| Compound | Space group | System | Functional | Result |
|---|---|---|---|---|
| Zr2Pd9Au | P4/mmm | - | r²SCAN | reflectance (450 nm) 60 %; reflectance (550 nm) 64 %; reflectance (633 nm) 60 %; reflectance (650 nm) 59 % |
| V4MoAl | P4/mmm | at 2 GPa | GGA-PBEsol | lowest optical phonon at the zone centre (negative if imaginary) 104.2 cm⁻¹ |
| WReS4 | P-1 | - | rVV10 | formation energy -0.68 eV per atom |
| bilayer with CH on top of Bi2Te2Se | - | - | r²SCAN+rVV10 | binding energy 12.8 meV/Å²; spacing 2.96 Å; interface dipole -0.0916 eV |
| calcium metatantalate | C2/m | - | r²SCAN shifted to the HSE06 gap | refractive index at long wavelengths 1.93; electronic permittivity 3.71; refractive index at 589 nm 1.96; birefringence at long wavelengths 0.138; birefringence at 589 nm 0.147; Abbe number 42 |
| Sc2ZrZn | P4/mmm | - | GGA-PBEsol | density of states within about 0.2 eV of the Fermi level 1.044 states/eV per atom; shear modulus (Hill average) 41.37 GPa; Young's modulus (Hill average) 105.4 GPa; elastic constant C11 126.3 GPa; elastic constant C12 45.20 GPa; elastic constant C13 63.15 GPa |
| BaSrNi2As4 | Amm2 | - | r²SCAN | nearest neighbours (Ni–As) 2.35 Å; nearest neighbours (Sr–As) 3.23 Å; nearest neighbours (Ba–As) 3.31 Å |
| K2MnFeCl6 | I4/m | - | r²SCAN+U shifted to the HSE06 gap | onset of direct absorption at 1 per μm 4.18 eV; calculated onset above band gap 0.53 eV; onset of direct absorption at 10 per μm 4.93 eV; direct absorption at 589 nm 0.00 per μm; efficiency of an ideal solar cell 0.5 μm thick by direct absorption 0.0 % |